First-principles data

- Mn₃BaSe₄ in P3₁21: r²SCAN gain of a non-collinear order over the lowest collinear one 9.7 meV per magnetic atom, gain of a non-collinear order with the crystal held 10.2 meV per magnetic atom, gain of a non-coplanar order over the lowest flat or collinear one 0.0 meV per magnetic atom, gain of the lowest order found, collinear or not, over the try's own 9.7 meV per magnetic atom, lead of the lowest order, collinear or not, over parallel spins 122 meV per magnetic atom